formula & symmetry & system & theory & result \\
\hline
tetragonal MgNi$_4$B$_4$ & P4$_2$/n, no. 86 & - & DFT (r2SCAN) & reflectivity at 450 nm 49 %; reflectivity at 550 nm 55 %; reflectivity at 633 nm 53 %; reflectivity at 650 nm 52 % \\
monoclinic ordered Sc$_{0.125}$Al$_{0.875}$N & Cm, no. 8 & Tm-on-Sc substitution (Tm$_\text{Sc}$) & hybrid DFT (HSE06) & E$_{ZPL}$ (electron capture, initial charge +1) 4.93 eV; Franck–Condon shift for electron capture at charge +1 0.77 eV; mean energy of the phonons coupled to electron capture by a center of charge +1 72 meV; lower bound to the Huang-Rhys S factor for electron capture at a centre in charge state +1 10.7; classical energy barrier to non-radiative electron capture by the defect in charge state +1 5.65 eV; vertical emission energy for radiative electron capture by the +1 state 4.16 eV \\
Cd3PbS2Te2 & R3m & - & DFT (r2SCAN) & V/N 32 Å3/atom \\
ScSb3Te6 & R-3m & - & r2SCAN+rVV10 & Sc 3d orbital occupancy per atom 1.6; centre of gravity of the occupied Sc 3d states with respect to the top of the valence band -2.17 eV; Sb 5s orbital occupancy per atom 1.9; centre of gravity of the occupied Sb 5s states with respect to the top of the valence band -8.78 eV; Sb 5p orbital occupancy per atom 2.7; Te 5s orbital occupancy per atom 1.9 \\